r2SCAN run on BaVO3 in P63/mmc finished: G = 54 GPa, Young modulus = 141 GPa
r2SCAN run on CrVO4-type indium(III) phosphate finished: heat of formation = -2.3 eV atom⁻¹
r2SCAN run on PtRhSnO6 in P42nm finished: net spin moment = 0.0 μB per atom
r²SCAN with independent particles and HSE06's gap run on Sr3Si2As4 in C2/c, gap: HSE06, wavelength: 589, thickness: 500 finished: polarization anisotropy of the absorption onset = 0.13 eV, abs. coeff. (589 nm) = 5.84 per μm, photovoltaic efficiency limit for an absorber thickness of 500 nm = 19.0 %, high-frequency dielectric constant ε_∞ in the independent-particle approximation = 8.46